Simulation summary

KRhU2S4 in Cmcm was studied in r²SCAN, where its energy above the convex hull equals 46 meV/atom, its atomization energy per atom equals 5.21 eV atom⁻¹, its Fermi-level density of states equals 0.43 per eV per atom, its γ_bare equals 8.16 mJ/(mol K²), its D_calc equals 6.70 g/cm^3 and its formation energy with SOC equals -1.569 eV atom⁻¹.
Within r²SCAN, monoclinic Cu₃Ag in P2₁/m, No. 11 is found to have an energy above the convex hull of 85 meV/atom, an atomization energy per atom of 3.55 eV atom⁻¹, a Fermi-level density of states of 0.30 per eV per atom, a γ_bare of 2.88 mJ/(mol K²) and a D_calc of 9.56 g/cm^3.
Within r²SCAN, hexagonal YMg₁₅ in P6̄m2, No. 187 is found to have an energy above the convex hull of 25 meV/atom, an atomization energy per atom of 1.86 eV atom⁻¹, a Fermi-level density of states of 0.44 per eV per atom, a γ_bare of 16.8 mJ/(mol K²) and a D_calc of 2.01 g/cm^3.
orthorhombic VPd₆Au₅ in Cmmm, No. 65 was studied in r²SCAN, where its energy above the convex hull equals 0.0 meV/atom, its atomization energy per atom equals 4.04 eV atom⁻¹, its Fermi-level density of states equals 0.46 per eV per atom, its γ_bare equals 13.1 mJ/(mol K²), its D_calc equals 14.58 g/cm^3 and its formation energy with SOC equals -0.182 eV atom⁻¹.